DFT results

C$_{16}$H$_{13}$BrO (P$\bar{1}$, no. 2) by r2SCAN+rVV10 => electron occupation of the 2p subshell per carbon atom 2.8, occupied C 2p band center relative to the valence band maximum -4.41 eV, electron occupation of the 1s subshell per hydrogen atom 0.7, occupied H 1s band center relative to the valence band maximum -5.26 eV, electron occupation of the 2p subshell per oxygen atom 4.6, occupied O 2p band center relative to the valence band maximum -2.64 eV